HSE06 run on Na₄PtSc₃O₈ (space group C2/m, #12) finished: sizes of the largest moments within atomic spheres (Pt) = 0.49 μB, sizes of the largest moments within atomic spheres (O) = 0.18 μB
HSE06 run on Cs₂UOI₅ (space group I4mm, #107) finished: sizes of the largest moments within atomic spheres (U) = 0.79 μB
HSE06 run on Ba₂FeF₆ (space group Cmce, #64) finished: sizes of the largest moments within atomic spheres (Fe) = 3.45 μB [experiment: Ba2FeF6 (I4/mmm): ordered moment = 3.46 μB (for Fe, 4.2 K)]
HSE06 run on RbHg₂MnCl₈ (space group P-1, #2) finished: sizes of the largest moments within atomic spheres (Mn) = 3.71 μB
HSE06 run on TlMoH2Cl8 (space group P-1) finished: sizes of the largest moments within atomic spheres (Mo) = 0.69 μB
HSE06 run on RbAgSbCl₆ (space group P312, #149) finished: sizes of the largest moments within atomic spheres (Sb) = 0.19 μB, sizes of the largest moments within atomic spheres (Cl) = 0.10 μB
HSE06 run on Rb₆PbF₁₂ (space group R-3, #148) finished: sizes of the largest moments within atomic spheres (F) = 0.34 μB
HSE06 run on SrCoAsO6 (space group P312) finished: sizes of the largest moments within atomic spheres (Co) = 1.65 μB